Cu2MgSiS4 (I-42m) | r2SCAN meta-GGA | phonon frequency ω of the mode with the highest Raman intensity: 283 cm⁻¹ | strongest Raman peak area as % of total spectral area: 47 | Raman scattering efficiency of the most intense mode: 1600 ×10⁻⁹ per cm per sr | summed Raman efficiency ΣS_i (all peaks): 3500 ×10⁻⁹ per cm per sr | average ion-clamped dielectric constant: 6.06
La4Bi2O9 (P1) | r2SCAN meta-GGA | phonon frequency ω of the mode with the highest Raman intensity: 84 cm⁻¹ | strongest Raman peak area as % of total spectral area: 11 | Raman scattering efficiency of the most intense mode: 110 ×10⁻⁹ per cm per sr | summed Raman efficiency ΣS_i (all peaks): 950 ×10⁻⁹ per cm per sr | average ion-clamped dielectric constant: 4.08